Calculated properties

Task: estimate the r²SCAN+rVV10 result for Ba4SnSb4 (space group P42/nmc).
Answer: bulk over shear modulus 2.01, longitudinal sound speed 3.25 km/s, transverse sound speed 1.77 km/s, mean sound speed 1.98 km/s, Debye temperature 171 K and minimum lattice thermal conductivity 0.32 W/(m K)

Q: What does hybrid DFT (HSE06) give for free holes in tetragonal TbAgSe2 (space group I41md, #109)?
A: The Seebeck coefficient at 300 K (doping 1e+18 per cm³) is 552 μV/K, the Seebeck coefficient at 300 K (doping 1e+19 per cm³) is 355 μV/K, the Seebeck coefficient at 300 K (doping 1e+20 per cm³) is 168 μV/K and the Seebeck coefficient at 300 K (doping 1e+21 per cm³) is 31 μV/K.

Task: estimate the r²SCAN shifted to the HSE06 gap + SOC result for monoclinic YbSnI4 (space group P2/m, #10).
Answer: theoretical onset above band gap 0.01 eV, onset of direct absorption at 10 per μm 2.21 eV, direct absorption at 589 nm 3.3 per μm and efficiency of an ideal solar cell 0.5 μm thick by direct absorption 21.6 %

Task: estimate the PBEsol+D3(BJ) result for tetragonal HgZnPb2Bi4 (space group I-4, #82) (in the unit cell of HgZnSn2Bi4).
Answer: density of states within about 0.2 eV of the Fermi level 0.227 states/eV per atom

Q: What does r²SCAN+rVV10 give for monoclinic K3NdAs2S8 (space group C2/c, #15)?
A: The electrons per atom (filled shells, S 3p) is 4.7 and the band centre from the valence band top (filled shells, S 3p) is -1.85 eV.

Q: What does r²SCAN+rVV10 give for Sr3CaPd2 (space group C2/m)?
A: The mean Bader basin volume (Sr) is 34.0 Å³, the mean Bader basin volume (Ca) is 27.4 Å³ and the mean Bader basin volume (Pd) is 40.2 Å³.

Q: What does DFT (r2SCAN) give for tetragonal CuIn2AsS2 (space group I-4m2, #119)?
A: The vibrational free energy (50 K) is 30 meV/atom, the vibrational free energy (100 K) is 25 meV/atom, the vibrational free energy (298 K) is -29 meV/atom, the vibrational free energy (600 K) is -172 meV/atom and the vibrational free energy (1000 K) is -420 meV/atom.

Q: What does DFT (r2SCAN) give for monoclinic Na2ReF7 (space group C2/c, #15)?
A: The electrons per atom (filled shells, Re 5d) is 4.0, the band centre from the valence band top (filled shells, Re 5d) is -4.91 eV, the electrons per atom (filled shells, F 2p) is 5.6 and the band centre from the valence band top (filled shells, F 2p) is -4.78 eV.

Task: estimate the HISS result for Ba3CaFe2Se9 (space group P3m1) (remark: not the ground state).
Answer: volume 28.4 Å³/atom

Task: estimate the r²SCAN + SOC result for orthorhombic Cs2SnTe4 (space group Pnma, #62).
Answer: valence spin splitting 0.00 meV, valence spin splitting coefficient α 0.00 eV Å, conduction spin splitting 0.00 meV and conduction spin splitting coefficient α 0.00 eV Å

Task: estimate the r²SCAN with HSE06 band edges result for olivine-type Ca2GeO4 (remark: only lower bounds).
Answer: p type limit above valence band 0.96 eV and n type limit below conduction band 0.23 eV

Q: What does r²SCAN+rVV10 give for monoclinic NaPuGe2Br8 (space group P2/m, #10)?
A: The energy above hull is 46 meV/atom, the cohesive energy is 3.25 eV/atom, the density is 4.71 g/cm³ and the formation energy with spin-orbit coupling is -1.169 eV/atom.

Task: estimate the PET-OMat-S (machine-learned potential) result for Co2AgNi2Al5 (space group Amm2).
Answer: shear modulus (Hill average) 65.45 GPa, Young's modulus (Hill average) 171.2 GPa, Poisson's ratio (Hill average) 0.307, longitudinal speed of sound in a polycrystal 6.144 km/s, transverse speed of sound in a polycrystal 3.240 km/s and elastic Debye temperature 461.9 K

Q: What does DFT (r2SCAN) give for tetragonal Na2CaPaF8 (space group I-4m2, #119)?
A: The mean Bader basin volume (Na) is 8.1 Å³, the mean Bader basin volume (Ca) is 11.4 Å³, the mean Bader basin volume (Pa) is 16.5 Å³ and the mean Bader basin volume (F) is 15.0 Å³.

Task: estimate the r²SCAN+rVV10 shifted to the HSE06 gap result for triclinic Rb2AsCl3F2 (space group P-1, #2).
Answer: refractive index at 589 nm (nearly perpendicular to the ab plane) 1.80, refractive index at 589 nm (at 29° from b) 1.84 and refractive index at 589 nm (at 59° from a) 1.86

Task: estimate the r²SCAN+rVV10 result for monoclinic C6H5NS4 (space group P21/c, #14).
Answer: energy above hull 276 meV/atom, cohesive energy 4.57 eV/atom and density 1.72 g/cm³